DFT results

Ti$_2$MoNbRu$_4$ [Pmmm, #47]
functional: PBE
unit cell volume (8 atoms): 120.0 Å³

Co$_2$As [Amm2, #38]
functional: r2SCAN
unit cell volume (Z = 6): 218.0 Å³

Y2BiSbO7 [Imma]
functional: PBE
unit cell volume: 621.8 Å³
number of atoms in the cell: 44
volume per atom: 14.13 Å³

TiWRuC [P$\bar{6}$m2, #187]
functional: PBEsol
unit cell volume (8 atoms): 99.39 Å³

Ge$_5$SSe$_3$Te [R3m, #160]
functional: HSE06
unit cell volume (hexagonal axes, 30 atoms): 709.3 Å³
volume per atom: 23.64 Å³

LiRu [P$\bar{3}$m1, #164]
functional: r2SCAN
unit cell volume: 180.0 Å³
number of formula units Z: 6
volume per atom: 15.00 Å³

TaPt$_2$SSe$_5$ [P3m1, #156]
functional: rVV10
unit cell volume (9 atoms): 199.7 Å³

Ru$_4$Al$_3$B$_2$ [P4/mmm, #123]
functional: r2SCAN
unit cell volume (18 atoms): 210.6 Å³

Sr3Bi2 [P-3m1]
functional: SevenNet-0 (machine-learned potential)
unit cell volume (5 atoms): 207.1 Å³

Pb$_4$SSe$_2$Te [P4/mmm, #123]
functional: r2SCAN
unit cell volume: 241.9 Å³
number of formula units Z: 1

Hg$_3$Ni$_3$PdO$_8$ [C2/m, #12]
functional: r2SCAN+U
unit cell volume (Z = 2): 382.5 Å³
volume per atom: 12.75 Å³

Ba$_2$Pt$_2$Pd$_2$As$_3$ [I$\bar{4}$m2, #119]
functional: OFR2
unit cell volume: 389.3 Å³
number of atoms in the cell: 18

NaCaF3 [Pm-3m]
functional: PBEsol
unit cell volume (5 atoms): 83.51 Å³

YbCo$_2$ [Fd$\bar{3}$m, #227]
functional: r2SCAN
unit cell volume (24 atoms): 358.8 Å³

SnSiC2 [P3m1]
functional: PET-OMAD-S (machine-learned potential)
unit cell volume: 104.6 Å³
number of atoms in the cell: 8

BaMnIrO$_6$ [P312, #149]
functional: r2SCAN
unit cell volume (9 atoms): 129.6 Å³

SiGe$_3$C$_4$ [P$\bar{4}$3m, #215]
functional: PBE
unit cell volume (8 atoms): 94.04 Å³

Ta2C [P-31m]
functional: rSCAN
unit cell volume (Z = 3): 124.1 Å³

SrAuCuSi$_2$ [F222, #22]
functional: HSE12s
unit cell volume: 374.7 Å³
number of formula units Z: 4

Zr$_6$Si$_2$P [P$\bar{6}$2m, #189]
functional: r2SCAN
unit cell volume: 174.5 Å³
number of atoms in the cell: 9

KAsSe$_3$ [Immm, #71]
functional: r2SCAN
unit cell volume (20 atoms): 632.4 Å³
volume per atom: 31.62 Å³

wolframite-type ScTaO$_4$
functional: PET-OMat-S (machine-learned potential)
unit cell volume (Z = 2): 143.5 Å³
volume per atom: 11.96 Å³

HgInVCl$_6$ [C2, #5]
functional: r2SCAN+U+rVV10
unit cell volume: 570.4 Å³
number of formula units Z: 2

Hf$_2$ZrN$_2$ [R$\bar{3}$m, #166]
functional: PBE
unit cell volume (hexagonal axes): 212.7 Å³
number of formula units Z: 3